Computed values

Fe4Co4SiGe3 (Pm) was studied in GGA-PBEsol, where its cell volume equals 134.6 Å³ and its number of formula units Z equals 1.
Within r2SCAN meta-GGA, Ba5 Ca1 Sr2 (#26) is found to have a cell volume (16 atoms) of 981.1 Å³ and a volume per atom of 61.32 Å³.
Within DFT-LDA, Li1 Sb1 Se2 (#8) is found to have a cell volume of 178.2 Å³, a number of atoms in the cell of 8 and a volume per atom of 22.28 Å³.
Au1 Sn1 Zr1 (#62) was studied in GGA-PBEsol, where its cell volume (12 atoms) equals 242.0 Å³.
Within GGA-PBEsol, VRuFe2 (P4/mmm) is found to have a cell volume (Z = 1) of 46.70 Å³ and a volume per atom of 11.67 Å³.
Cu1 In1 O1 (#12) was studied in SevenNet-l3i5 (machine-learned potential), where its cell volume (24 atoms) equals 409.7 Å³ and its volume per atom equals 17.07 Å³.
O1 Sr1 Te1 Zn1 (#36) was studied in HSE06 hybrid DFT, where its cell volume (Z = 4) equals 381.9 Å³ and its volume per atom equals 23.87 Å³.
Cd1 Cl1 Sb1 Sn1 (#38) was studied in PET-OMAD-S (machine-learned potential), where its cell volume equals 203.5 Å³ and its number of atoms in the cell equals 8.
Hf1 Ir1 Mo1 Zr1 (#216) was studied in DFT-LDA, where its cell volume (Z = 4) equals 269.8 Å³.
Within r2SCAN meta-GGA, ScCu2InO4 (P-3m1) is found to have a cell volume of 105.5 Å³ and a number of formula units Z of 1.
Al4 Ba2 Ga3 In1 La2 (#107) was studied in SG4, where its cell volume (24 atoms) equals 625.0 Å³.
Ga1 N2 Sc1 (#164) was studied in r2SCAN meta-GGA, where its cell volume equals 125.5 Å³ and its number of formula units Z equals 3.
Within HISS+SOC, Al1 Ni1 Sr2 (#160) is found to have a cell volume (hexagonal axes, 12 atoms) of 392.6 Å³.
HfIr3 (Pm-3m) was studied in DFT-LDA, where its cell volume equals 59.58 Å³, its number of formula units Z equals 1 and its volume per atom equals 14.89 Å³.
Within AM05, Cr4 N1 (#65) is found to have a cell volume of 101.2 Å³ and a number of atoms in the cell of 10.
Within GGA-PBEsol, CaLaIrCo (Amm2) is found to have a cell volume of 183.0 Å³ and a number of formula units Z of 2.
Within GGA-PBEsol, Ge2 Ru1 W1 (#225) is found to have a cell volume of 228.3 Å³ and a number of formula units Z of 4.
Sr16PdSn7O30(O2) (Pm) was studied in r2SCANh, where its cell volume equals 830.5 Å³ and its number of formula units Z equals 1.
Sn2Te3 (C2/m) was studied in r2SCAN+rVV10, where its cell volume (20 atoms) equals 796.4 Å³.
B4 In2 P3 Sb3 (#156) was studied in PET-OMAD-S (machine-learned potential), where its cell volume equals 227.8 Å³ and its number of atoms in the cell equals 12.
Within r2SCAN meta-GGA, Ba4 Mo6 O19 (#197) is found to have a cell volume (Z = 2) of 851.4 Å³.
Within r2SCAN+SOC, P1 S2 Se2 Tl1 (#1) is found to have a cell volume (Z = 1) of 165.8 Å³.
Within HSE06 hybrid DFT, PtPbF6 (R-3) is found to have a cell volume (hexagonal axes, Z = 3) of 424.9 Å³.
In3Te4 (C2/m) was studied in GGA-PBEsol, where its cell volume equals 434.4 Å³, its number of atoms in the cell equals 14 and its volume per atom equals 31.03 Å³.
Au1 Cu1 La2 (#6) was studied in PET-OMat-S (machine-learned potential), where its cell volume (4 atoms) equals 106.5 Å³.
Within r2SCAN meta-GGA, Co1 Cr1 Ru1 Si1 (#216) is found to have a cell volume (Z = 4) of 191.0 Å³.
B3 Be1 Na1 O6 (#33) was studied in r2SCAN meta-GGA, where its cell volume equals 474.3 Å³ and its number of atoms in the cell equals 44.
As2 Ga2 In3 P3 (#44) was studied in GGA-PBE, where its cell volume equals 505.0 Å³ and its number of formula units Z equals 2.
Within BEEF-vdW, Mg6 N1 Si2 (#225) is found to have a cell volume of 612.7 Å³, a number of formula units Z of 4 and a volume per atom of 17.02 Å³.
Mg4 O5 V1 (#87) was studied in r2SCAN+U, where its cell volume (20 atoms) equals 189.8 Å³.
Within GGA-PBEsol, TaNbAl6 (P4/mmm) is found to have a cell volume of 124.9 Å³, a number of atoms in the cell of 8 and a volume per atom of 15.62 Å³.
beta-germanium nitride (#176) was studied in GGA-PBE, where its cell volume (Z = 2) equals 177.7 Å³.